Calculated properties

Ba3Ti3H2O7 (P4/mmm, tetragonal) by r2SCAN -> V/N 12.9 Å^3/atom
intermetallic Mg3Pd3In (R-3m, rhombohedral) by PET-OMat-S (machine-learned potential) -> min. optical phonon freq. at Γ (imag. as negative) 45.04 cm-1
intermetallic Ti3NbCo4Cu2 (Amm2, orthorhombic) by PBEsol -> formation energy -0.21 eV per atom
intermetallic Cr3MnRh12 (P4/mmm, tetragonal) by r2SCAN -> second-order elastic constant C11 358 GPa, second-order elastic constant C12 170 GPa, second-order elastic constant C13 170 GPa, second-order elastic constant C33 357 GPa, second-order elastic constant C44 173 GPa, second-order elastic constant C66 176 GPa
Zr5Pd (Cmmm) by r2SCAN -> V_zz at the Pd nucleus -5.44 ×10²¹ V/m², η_Q(Pd) 0.92, size of the Pd NMR quadrupolar coupling C_Q 86.8 MHz, position of the highest-frequency peak in the palladium NQR spectrum 23.3 MHz
ScZn11Ga (C2/m) by r2SCAN -> modulus of rigidity (G) 55.3 GPa, elastic modulus 139 GPa, Poisson coefficient 0.25, D_calc 7.15 g/cm³, bulk modulus under hydrostatic loading 93.9 GPa, elastic anisotropy index Aᵁ 0.20
Y5Te (P4/mmm) by r2SCAN -> maximum spin moment within an atomic sphere 0.35 Bohr magnetons
Li4V2OF7 (Cm, monoclinic) by r2SCAN+U shifted to the HSE06 gap -> refractive index for 589 nm light polarised parallel to the b-axis 0.37, n(589 nm) for E ⊥ bc 1.52, refractive index at 589 nm for light polarized along c 1.56
rutile germanium dioxide (P42/mnm, tetragonal), Sb(Ge)-F(O) complex by r2SCAN -> binding energy E_b for F(O)^+ + Sb(Ge)^+ -> (F(O)-Sb(Ge))^2+ (positive if bound) -0.76 eV
Ni4Ge3Te (Pmm2) by r2SCAN -> formation energy -0.19 eV per atom
Gd2O2(CN2) (P-3m1) by r2SCAN -> maximum spin moment within an atomic sphere 6.85 Bohr magnetons
intermetallic Ta6AlSn (Pm-3, cubic) by r2SCAN -> first-neighbor distance r(Ta–Ta) 2.58 Å, closest Ta–Al contact distance 2.92 Å, closest Ta–Sn contact distance 2.94 Å
ordered Mg0.25Zn0.75Ni (P4/mmm, tetragonal) by r2SCAN -> average volume of magnesium atoms by Bader partitioning 5.0 Å^3, average volume of nickel atoms by Bader partitioning 13.7 Å^3, average volume of zinc atoms by Bader partitioning 12.0 Å^3
MgBeSiO4 (Pnma) by DD-r2SCANH -> smallest vertical gap relative to the band gap E_g, both from DD-r2SCANH 0.00 eV
Rb2AcNpSe4 (P2/m) by r2SCAN+rVV10 -> 300 K effective density of valence-band states N_V 3.1e+19 cm^-3, splitting between the top valence band and the next same-spin band 0.17 eV, separation of the valence-band edges of the two spin channels 1.61 eV
crystalline Zr3ScC4 on amorphous Al2O3 with 7 O/nm² between them by r2SCAN with HSE06 band edges (remark: a learned potential made the glass; doubtful) -> p-type Schottky barrier height 3.94 eV